Computed values

According to EAM (force field), TiCu2 (space group P6/mmm) (remark: without LO-TO splitting) has a highest-frequency Γ mode without LO–TO splitting of 238 cm^-1.
At the r2SCAN level, Ca5Ta4O15 (space group P-3m1) (remark: has imaginary modes; without LO-TO splitting) shows a highest-frequency Γ mode without LO–TO splitting of 943 cm^-1.
At the PET-OMat-S (machine-learned potential) level, AgMnZnAsTe4 (space group I-4) (remark: without LO-TO splitting) shows a highest-frequency Γ mode without LO–TO splitting of 182 cm^-1.
According to MACE-MPA-0 (machine-learned potential), rubidium hexafluororuthenate(V) (space group R-3m) (remark: without LO-TO splitting) has a highest-frequency Γ mode without LO–TO splitting of 608 cm^-1.
According to WC, Nb2Pd (space group I4/mcm) ((001) biaxial strain, ε = -2.4%) (remark: without LO-TO splitting) has a highest-frequency Γ mode without LO–TO splitting of 294 cm^-1.
According to r2SCAN+U, Bi2CoAlO6 (space group R3) (remark: without LO-TO splitting) has a highest-frequency Γ mode without LO–TO splitting of 718 cm^-1.
At the HSE06 level, Sn2PbSi (space group P-6m2) (-1% uniaxial strain along [0001]) (remark: without LO-TO splitting) shows a highest-frequency Γ mode without LO–TO splitting of 420 cm^-1.
According to PBEsol, Lu2O2S (space group P-3m1) (remark: without LO-TO splitting) has a highest-frequency Γ mode without LO–TO splitting of 479 cm^-1.
According to r2SCAN, BiSc2IrO8 (space group Cmmm) (remark: without LO-TO splitting) has a highest-frequency Γ mode without LO–TO splitting of 759 cm^-1.
At the PBEsol level, CdZn3SeTe3 (space group R3m) (remark: without LO-TO splitting) shows a highest-frequency Γ mode without LO–TO splitting of 218 cm^-1.
According to MACE-MPA-0 (machine-learned potential), AgRh2CoAl4 (space group R-3m) (remark: without LO-TO splitting) has a highest-frequency Γ mode without LO–TO splitting of 320 cm^-1.
According to PBEsol, Nb4TiMo3 (space group P4/mmm) (remark: without LO-TO splitting) has a highest-frequency Γ mode without LO–TO splitting of 252 cm^-1.